| Formula | Symmetry | Method | Elastic constant (C11) [GPa] | Elastic constant (C12) [GPa] | Elastic constant (C44) [GPa] |
|---|---|---|---|---|---|
| PtCa8N4 | #216 | r²SCAN | 61.1 | 48.8 | 17.2 |